DFT results

| Crystal | Space group | Functional | Cell volume [Å³] | Number of formula units Z | Volume per atom [Å³] |
|---|---|---|---|---|---|
| orthorhombic intermetallic ZrHfCu₂ | #51 | PBE | 139.0 | 2 | 17.38 |